zinc telluride (ZnTe) by at 0 K, r²SCAN => largest component of the clamped Pockels tensor 4.47 pm/V, maximum clamped n³r/ε (ε along the applied field) 9.35 pm/V, constant-strain EO figure of merit n³r in the most favorable direction 98.2 pm/V